HSE06 gives AgBiMnTeO6 (P21, No. 4) a ΔEf of -1.1 eV per atom.

r2SCAN predicts that ZrV6P4 (P-6m2, No. 187) has a ΔEf of -1.0 eV per atom.

r2SCAN predicts that kesterite CuAgZnSnSe4 has a ΔEf of -0.4 eV per atom.

r2SCAN gives LaBi2F11 (Ibam) a ΔEf of -2.8 eV per atom.

r2SCAN predicts that Y3Pd3Cu (Imm2, No. 44) has a ΔEf of -0.7 eV per atom.

PBEsol gives Ba2Os2Cu4P5 (I4/mmm, No. 139) a ΔEf of -0.5 eV per atom.

rev-vdW-DF2 gives lutetium manganite (P63cm, No. 185) a ΔEf of -2.8 eV per atom.

r2SCAN predicts that ordered Ta0.5Nb0.5O2 (C2/m, No. 12) has a ΔEf of -2.8 eV per atom.